Computed values

TmOBr (P4/nmm), temperature: 300
functional: r2SCAN+D4
vdW-corrected r2SCAN phonon thermal conductivity κph in the direction of best heat conduction at 300 K: 8.5 W/(m K)
isotopically pure average lattice thermal conductivity at 300 K (r2SCAN, BTE): 5.95 W/(m K)
four-phonon contribution to the total scattering rate of heat-carrying phonons at 300 K (BTE, r2SCAN): 14.0 %
phonon mean free path at 50% cumulative lattice thermal conductivity at 300 K (BTE, r2SCAN): 11.6 nm
a-axis lattice thermal conductivity at 300 K (r2SCAN, phonon BTE): 8.53 W/(m K)
lattice thermal conductivity along the b axis at 300 K (BTE, r2SCAN): 8.53 W/(m K)

trigonal Mg4Ta2O9(0001) with a face-centered cubic Au(111) overlayer
functional: r2SCAN+rVV10
remark: this method failed a lab check: work of separation
work of separation: 0.844 J m⁻²

orthorhombic HfTaIr (Pmmn)
functional: DFT-r2SCAN
spectral width of the indefinite-permittivity range: 0.00 eV
average interband ε₂ between 800 and 2500 nm: 47

rhombohedral Ba3Rh2IrO9 (R-3m)
functional: DFT-r2SCAN
plasma frequency: 0.91 eV
square root of the mean-square Fermi velocity: 1.02 ×10⁵ m/s
ρ·λ: 64.4 ×10⁻¹⁶ Ω m²
minimum plasma energy ħω_p: 0.90 eV
Drude plasma energy (maximum over directions): 0.92 eV
ρ0λ along the best axis: 63.5 ×10⁻¹⁶ Ω m²

hexagonal CuH (P6_3mc)
functional: DFT-HSE06
calculated Eg (direct): 2.470 eV

tetragonal WRu3Al2 (P4/mmm), biaxially strained by +1% in the (100) plane
functional: DFT-PBEsol
lowest zone-center optical phonon frequency (negative if imaginary): 106.9 1/cm

rhombohedral Hf2CN (R-3m)
functional: DFT-HSE06
atomic volume: 12.0 A^3/atom

Rb2NaAgBr4 (Imma)
functional: r2SCAN+rVV10
ΔE_hull: 55 meV atom⁻¹
atomization energy per atom: 2.99 eV per atom
crystal density: 4.12 g/cc